Simulation summary

* KC₃O₄N₅ in P2₁/c: DFT (r2SCAN) C11 42.3 GPa, C12 14.6 GPa, C13 13.7 GPa, C22 15.5 GPa, C23 7.7 GPa, C33 15.1 GPa
* Ni6GaAl2 in P-3m1: DFT (r2SCAN) (remark: elastically unstable) C11 327 GPa, C12 149 GPa, C13 101 GPa, C33 366 GPa, C44 44.4 GPa, C14 -67.1 GPa
* Y₈GeSe₄S₃ in R3̄m: DFT (r2SCAN) C11 150 GPa, C12 43.8 GPa, C13 60.6 GPa, C33 131 GPa, C44 69.7 GPa, C14 -25.7 GPa
* MgNiPtO₄ in Imma: r2SCAN+U C44 72.9 GPa, C55 64.3 GPa, C66 37.6 GPa
* Ni5PtZn2 in Cmmm: DFT (r2SCAN) C44 114 GPa, C55 113 GPa, C66 113 GPa
* Y3AgGa2 in P-3m1: DFT (r2SCAN) C11 125 GPa, C12 49.8 GPa, C13 41.3 GPa, C33 132 GPa, C44 27.4 GPa, C14 -12.6 GPa
* La₂In₃Al in Fmmm: DFT (r2SCAN) C44 50.1 GPa, C55 49.5 GPa, C66 52.4 GPa
* La₂ScMgO in P4/mmm: DFT (r2SCAN) C11 100 GPa, C12 2.2 GPa, C13 52.9 GPa, C33 145 GPa, C44 46.7 GPa, C66 17.6 GPa
* Ba₂PdS₃ in Immm: r2SCAN+rVV10 C11 77.9 GPa, C12 35.7 GPa, C13 27.7 GPa, C22 135 GPa, C23 22.8 GPa, C33 125 GPa
* Sr2Ag3Au2 in C2/m: DFT (r2SCAN) C11 93.1 GPa, C12 43.1 GPa, C13 37.7 GPa, C22 87.5 GPa, C23 53.7 GPa, C33 85.5 GPa
* La₃MgPd₁₂ in P4/mmm: DFT (r2SCAN) C11 166 GPa, C12 96.9 GPa, C13 102 GPa, C33 164 GPa, C44 50.4 GPa, C66 45.9 GPa
* Ba₃WO₆ in P1̄: DFT (r2SCAN) C45 1.3 GPa, C46 -8.5 GPa, C56 5.3 GPa
* LaRhCu in Imma: DFT (r2SCAN) C11 186 GPa, C12 80.6 GPa, C13 109 GPa, C22 175 GPa, C23 63.6 GPa, C33 140 GPa
* LiC5H3O2N4·2H2O in P1: r2SCAN+rVV10 C24 -0.6 GPa, C25 -2.5 GPa, C26 -26.9 GPa, C34 -7.0 GPa, C35 -19.3 GPa, C36 -2.2 GPa
* CaLa2YS4 in P2/m: DFT (r2SCAN) C44 68.0 GPa, C55 67.5 GPa, C66 48.3 GPa, C15 -25.0 GPa, C25 25.4 GPa, C35 -0.6 GPa
* Ba₂Sr₃Al₅Ge in P6̄m2: DFT (r2SCAN) C11 65.1 GPa, C12 25.3 GPa, C13 19.7 GPa, C33 69.2 GPa, C44 23.3 GPa